Calculated properties

AgAuCoSn2 [P3m1]
functional: r2SCAN
total magnetization: 0.4 μB per formula unit

Ge2In2Te [I41/amd]
functional: r2SCAN+rVV10
magnetic moment: 0.00 μB/formula unit

Fe3Mn2Ni6Pd [Pmm2]
functional: PBEsol
remark: doubtful; another spin order may be lower
total magnetic moment per formula unit: 10.99 μB

CoK16Mo7O32 [Pm]
functional: r2SCAN+U
remark: the magnetic order is undecided
total magnetization: 1.00 μB per formula unit

BFeIr [Fdd2]
functional: r2SCAN+rVV10
net moment: 2.90 μB/formula unit

Ce2LaO6Y [P3m1]
functional: r2SCAN
remark: the magnetic order is undecided
total spin moment per formula unit: 0.00 μB

Ru3V2Zr [P4/mmm]
functional: r2SCAN
net magnetic moment: 0.00 μB per formula unit

AsRhTa [Pnma]
functional: r2SCAN
net moment per formula unit: 0.00 μB

C2NTi2W [P-3m1]
functional: r2SCAN
magnetic moment: 0.00 μB/formula unit

AlPd2Te [P4/nmm]
functional: r2SCAN
total magnetic moment: 0.00 μB/formula unit

Ca2CoFe2N3 [Cc]
functional: r2SCAN
remark: the magnetic order is undecided
net moment per formula unit: 2.0 μB

MgO6Y2Zr [R3]
functional: r2SCAN
magnetic moment per formula unit: 0.00 μB